DFT results

## monoclinic Sr3K2Br8 (C2/m)
r²SCAN results
unit-cell volume: 1066 Å³
number of atoms in the cell: 26